Computed values

Formula; Case; Functional; Computed blueshift of the optical absorption onset from the electronic band gap [eV]; Refractive index at a wavelength of 355 nm; Birefringence value (Δn) at λ = 355 nm
xenotime-type lutetium orthoarsenate; gap: HSE06, wavelength: 355, thickness: 500; an independent-particle absorption spectrum (r²SCAN, shifted to HSE06's gap); 0.26; 1.88; 0.103